Compound & Space group & Theory & Remark & Result \\
\hline
tetragonal Pb6ZnSe7 & I4/mmm & DFT (r2SCAN) & - & volume of the conventional unit cell 799.2 Å³; number of formula units Z 2 \\
monoclinic HfZrSn2Se8 & C2/m & PET-OMAD-S (machine-learned potential) & - & volume of the conventional unit cell (24 atoms) 617.5 Å³ \\
tetragonal AuZn & I41/amd & r2SCAN-L & - & volume of the conventional unit cell (8 atoms) 128.7 Å³ \\
tetragonal LiBiO2 & P4mm & PBE+D3(BJ) & - & volume of the conventional unit cell 55.12 Å³; number of formula units Z 1; volume per atom 13.78 Å³ \\
hexagonal Hf2TiN & P63/mmc & TM & - & volume of the conventional unit cell 127.7 Å³; number of atoms in the cell 8 \\
NaI & Fm-3m & DFT (LDA) & - & volume of the conventional unit cell (8 atoms) 246.3 Å³ \\
orthorhombic CSi5 & C222 & DFT (PBEsol) & - & volume of the conventional unit cell 390.3 Å³; number of atoms in the cell 24 \\
SrHfAs2O8 & P-3m1 & TM & - & volume of the conventional unit cell (Z = 1) 180.7 Å³ \\
tetragonal CaAl2Se4 & I422 & DFT (r2SCAN) & - & volume of the conventional unit cell 355.3 Å³; number of atoms in the cell 14 \\
orthorhombic As2SO6 & P21212 & r2SCAN+D4 & - & volume of the conventional unit cell (18 atoms) 254.0 Å³ \\
tetragonal Sc2Ti2CBi2 & I4/mmm & DFT (PBEsol) & - & volume of the conventional unit cell (Z = 2) 266.0 Å³; volume per atom 19.00 Å³ \\
monoclinic Li3Au3H4F2 & Cm & DFT (r2SCAN) & - & volume of the conventional unit cell (24 atoms) 275.9 Å³; volume per atom 11.49 Å³ \\
tetragonal Ta9S & P4/nmm & r2SCAN+rVV10 & - & volume of the conventional unit cell 352.4 Å³; number of formula units Z 2 \\
MgSc2HfO6 & R3 & vdW-DF2 & - & volume of the conventional unit cell (hexagonal axes) 367.5 Å³; number of formula units Z 3 \\
monoclinic Co3PtNi2 & P2/m & DFT (r2SCAN) & - & volume of the conventional unit cell (6 atoms) 70.00 Å³ \\
trigonal VTi2Pt2S10 & P-3m1 & rev-vdW-DF2 & - & volume of the conventional unit cell 279.9 Å³; number of formula units Z 1 \\
monoclinic Pb5S2I6 & C2/m & r2SCAN+rVV10 & - & volume of the conventional unit cell 934.4 Å³; number of formula units Z 2 \\
hexagonal Ti3Sn & - & MACE-MPA-0 (machine-learned potential) & - & volume of the conventional unit cell 143.5 Å³; number of formula units Z 2; volume per atom 17.93 Å³ \\
tetragonal BaAuIn5 & P4/mmm & DFT (r2SCAN) & - & volume of the conventional unit cell 192.5 Å³; number of formula units Z 1 \\
Ta2WGe6 & C222 & DFT (LDA) & - & volume of the conventional unit cell (Z = 2) 273.4 Å³; volume per atom 15.19 Å³ \\
PbCrF6 & R-3m & BEEF-vdW & - & volume of the conventional unit cell (hexagonal axes, Z = 3) 333.7 Å³ \\
orthorhombic CsLaCdS3 & Cmcm & hybrid DFT (HSE06) & - & volume of the conventional unit cell (Z = 4) 761.6 Å³ \\
SrCu2GeSe4 & Ama2 & DFT (r2SCAN) & - & volume of the conventional unit cell (32 atoms) 764.8 Å³ \\
cubic CrMn2Co & Fm-3m & MS-PBEl & doubtful & volume of the conventional unit cell 196.6 Å³; number of atoms in the cell 16 \\
γ-Ni31Si12 & - & DFT (r2SCAN) & - & volume of the conventional unit cell 457.5 Å³; number of atoms in the cell 43; volume per atom 10.64 Å³ \\
cubic PbTiO3 & Pm-3m & LAK & - & volume of the conventional unit cell (Z = 1) 62.64 Å³ \\
orthorhombic MgMn3STe3 & Amm2 & DFT (PBEsol) & not the ground state & volume of the conventional unit cell 454.6 Å³; number of atoms in the cell 16 \\
monoclinic GaS2 & C2/m & r2SCAN+rVV10 & - & volume of the conventional unit cell 232.4 Å³; number of formula units Z 4 \\
zinc blende AlP & F-43m & DFT (r2SCAN) & - & volume of the conventional unit cell (8 atoms) 164.4 Å³ \\
CdGeO3 ilmenite & R-3 & PET-OMAD-S (machine-learned potential) & - & volume of the conventional unit cell (hexagonal axes) 341.2 Å³; number of formula units Z 6; volume per atom 11.37 Å³ \\
monoclinic K5Re(CN)6 & C2/m & r2SCAN+rVV10 & - & volume of the conventional unit cell 631.4 Å³; number of formula units Z 2 \\
trigonal Mn2Rh2S5 & P3m1 & r2SCAN+U & - & volume of the conventional unit cell 1301 Å³; number of atoms in the cell 72 \\